Simulation summary

| compound | symmetry | method | result | experiment |
|---|---|---|---|---|
| Sn2TlPtBa | Imm2 | r2SCAN | ρ 9.235 g/cc; mean nearest-neighbor separation 2.870 Å; unit cell dimension a 4.870 Å; b-axis length 5.076 Å; lattice parameter c 11.26 Å; avg. NN distance at the Tl site (2 neighbors) 2.778 Å | - |
| scandium trifluoride | P-3m1 | r2SCAN | ρ 3.54 g/cc; energy above the convex hull of competing phases 98 meV atom⁻¹; cohesive energy 5.82 eV per atom | ScF3 (Pm-3m): density 2.5 g/cm³, cohesive energy 5.86 eV per atom (heats of formation) |